{"formula": "Zn₄PbTe₅", "sg": "P3m1", "xc": "r2SCAN with spin-orbit coupling", "linear coefficient of the valence edge's spin splitting in r2SCAN [eV Å]": 0.90, "valley splitting of the valence edge in r2SCAN [meV]": 0.000}